When rhombohedral Al2 Ga2 Mn11 V1 (space group R3̄m) is calculated with r2SCAN, the local magnetic moment on V is -2.05 Bohr magnetons, the local magnetic moment on Ga is -0.06 Bohr magnetons and the local magnetic moment on Al is -0.07 Bohr magnetons.
We ran r2SCAN on monoclinic Ca8 Ga2 Si1 (space group C2/m) and found that its local magnetic moment on Ga is -0.04 Bohr magnetons and its local magnetic moment on Si is -0.07 Bohr magnetons.
When trigonal Cl6 Cs1 Mn1 Pu1 (space group P312) is calculated with r²SCAN+U, the local magnetic moment on Mn is 4.51 Bohr magnetons, the local magnetic moment on Pu is -4.71 Bohr magnetons and the local magnetic moment on Cl is 0.04 Bohr magnetons.
When orthorhombic Mg1 Ni1 Pt2 (space group Cmmm) is calculated with r2SCAN, the local magnetic moment on Ni is 0.88 Bohr magnetons and the local magnetic moment on Pt is 0.16 Bohr magnetons.
When tetragonal Ge1 In2 Sr5 (space group I4/mcm) is calculated with r2SCAN, the local magnetic moment on In is 0.06 Bohr magnetons.
We ran r²SCAN+rVV10 on rhombohedral Ag1 Br6 Re1 (space group R3̄) and found that its local magnetic moment on Re is 1.43 Bohr magnetons.
When rhombohedral Fe9 Y2 Zr1 (space group R3̄m) is calculated with r2SCAN, the local magnetic moment on Y is -0.49 Bohr magnetons and the local magnetic moment on Zr is -0.79 Bohr magnetons.
We ran r2SCAN on VNi12Al3 (space group P4/mmm) and found that its local magnetic moment on V is -0.12 Bohr magnetons.
We ran r²SCAN+rVV10 on AlCr3VTe8 (space group R3m) and found that its local magnetic moment on Al is 0.03 Bohr magnetons, its local magnetic moment on Cr is 3.08 Bohr magnetons and its local magnetic moment on V is 1.98 Bohr magnetons.
When monoclinic Pu2 Rb2 Se6 V1 (space group C2/m) is calculated with r²SCAN+rVV10, the local magnetic moment on Pu is 4.44 Bohr magnetons and the local magnetic moment on V is 2.11 Bohr magnetons.
We ran r2SCAN on monoclinic Ag2 Rh1 Sc8 (space group C2/m) and found that its local magnetic moment on Rh is 0.03 Bohr magnetons.
We ran r2SCAN on monoclinic Cu1 Fe1 S4 (space group P2/m) and found that its local magnetic moment on Cu is 0.05 Bohr magnetons and its local magnetic moment on Fe is 0.19 Bohr magnetons.